r2SCAN+rVV10 predicts that N3PSi in P2_1 has a total magnetic moment of 0.00 μB/formula unit. PBE gives KBr3 in Pnma a total spin moment of 0.00 μB per formula unit. HSE06 predicts that Mn2AlSi2 (manganese aluminum silicide) in P-3m1 (remark: not the ground state) has a net moment of 5.38 μB/formula unit. r2SCAN+rVV10 gives GeSbZr in P4/nmm a total spin moment per formula unit of 0.00 μB. r²SCAN predicts that FeAl3O6 (iron aluminum oxide) in Pm has a M_tot per f.u. of 0.00 Bohr magnetons. r²SCAN predicts that B4BaC4Sr in I422 has a total magnetic moment of 0.00 μB/formula unit. HSE06 gives BaYCuTe3 (barium yttrium copper telluride) in Cmcm a magnetic moment per formula unit of 0.00 μB. r²SCAN gives MgCdZn2S4 (magnesium cadmium zinc sulfide) in I-4 a total magnetic moment of 0.00 μB per formula unit. r²SCAN gives the Rh-Al compound RhAl2 in P4/mmm a magnetic moment of 0.00 μB/formula unit. r2SCAN+U predicts that NaGdCu6O8 in Pm-3 has a net magnetic moment of 0.00 μB/formula unit. r²SCAN predicts that the Ni-Pt compound Ni2Pt in I4_1/amd has a magnetic moment of 2.09 μB/formula unit. r2SCAN+rVV10 predicts that BaCaSb (barium calcium antimonide) in I4/mmm has a net moment of 0.00 μB/formula unit. r²SCAN gives DyPt2Si (dysprosium platinum silicide) in Pnma (remark: 4f moments left out) a total magnetic moment per formula unit of 0.00 μB. r2SCAN+rVV10 gives SrNi2F6 (strontium nickel fluoride) in P-31m a magnetic moment per formula unit of 4.00 μB. optB86b-vdW predicts that F48N8O16PaSb7 in Immm has a magnetic moment of 0.00 μB/formula unit. r²SCAN predicts that Cr2Pd4Cu3 in C2/m has a magnetic moment of 0.00 μB per formula unit.